TlIO₂F₂ (Pca2₁) was studied in DFT-r2SCAN, where its volume of the unit cell (Z = 4) equals 451.0 Å³ and its volume per atom equals 18.79 Å³.
Within PBE+D3(BJ), MoSeTe (P2₁/m) is found to have a volume of the unit cell (Z = 4) of 268.5 Å³.